First-principles data

Compound & Symmetry & Case & Theory & Result \\
\hline
Ba3Co(CN)3 & P63/m & (10-10) surface, ending in N over Ba & r2SCAN meta-GGA & vertical relaxation of surface nitrogen (negative towards the centre of the slab) -0.09 Å \\
YMg5Rh6(0 1 0) surface & Cmmm, No. 65 & top layer Mg2Rh2, then YMgRh2 & r2SCAN meta-GGA & vertical relaxation of surface magnesium (negative towards the centre of the slab) 0.06 Å; vertical relaxation of surface rhodium (negative towards the centre of the slab) -0.13 Å \\
Zr5Sn3(10-11) surface & P6_3/mcm, No. 193 & top layer a half-occupied layer of Zr, then Sn & r2SCAN meta-GGA & vertical relaxation of surface zirconium (negative towards the centre of the slab) -0.68 Å \\
HP2-SiS2(1 0 -1) surface & - & top layer Si, then 4 S & r2SCAN meta-GGA & vertical relaxation of surface silicon (negative towards the centre of the slab) -0.74 Å \\
CaCu3O4(1 1 0) surface & Pm-3n, No. 223 & top layer a half-occupied layer of CuO2, then Cu & r2SCAN meta-GGA & vertical relaxation of surface oxygen (negative towards the centre of the slab) -0.12 Å; vertical relaxation of surface copper (negative towards the centre of the slab) -0.26 Å \\
CaNi2Si2 & I4/mmm & (101) surface, ending in half a plane of Ca over Ni & r2SCAN meta-GGA & vertical relaxation of surface calcium (negative towards the centre of the slab) -0.12 Å \\
Tl2AlF5(1 0 0) surface & Cmcm, No. 63 & top layer a half-occupied layer of Tl, then F & r2SCAN meta-GGA & vertical relaxation of surface thallium (negative towards the centre of the slab) -0.11 Å \\
Ba2InRuO6(0001) surface & P-3m1, No. 164 & top layer a half-occupied layer of In, then 3 O & r2SCAN meta-GGA & vertical relaxation of surface indium (negative towards the centre of the slab) -0.03 Å \\
Mg(NO3)2·2H2O & P21/c & (100) surface, ending in O over H & r2SCAN+rVV10 & vertical relaxation of surface oxygen (negative towards the centre of the slab) -0.17 Å \\
HgBeS2 & Pna21 & (100) surface, ending in S over Hg & r2SCAN meta-GGA & vertical relaxation of surface sulfur (negative towards the centre of the slab) 0.08 Å \\
BaNi2Ge(0 1 0) surface & Pmmn, No. 59 & top layer Ni, then BaGe & r2SCAN meta-GGA & vertical relaxation of surface nickel (negative towards the centre of the slab) -0.28 Å \\
Ag2MgSnS4(1 1 0) surface & I-4, No. 82 & top layer a half-occupied layer of AgMg, then S & r2SCAN meta-GGA & vertical relaxation of surface silver (negative towards the centre of the slab) -0.74 Å; vertical relaxation of surface magnesium (negative towards the centre of the slab) -1.45 Å \\